Simulation summary

Crystal	Space group	Case	Method	Remark	Result
Sr₂GeO₄	Pna2₁, no. 33	nitrogen replacing oxygen, Wyck. 4a, frac. coords. 0.25 0.51 0.36	r²SCAN with HSE06 band edges	-	transition level below conduction band (+3/+2) 4.71 eV; transition level above valence band (0/-1) 2.60 eV; transition level below conduction band (0/-1) 2.87 eV
ordered Mg₀.₂₅Cd₀.₇₅O	Pmmm, no. 47	chlorine replacing oxygen, 2s site at (0.5, 0, 0.22)	r²SCAN with HSE06 band edges	further charges may be stable	transition level below conduction band (+1/0) 0.00 eV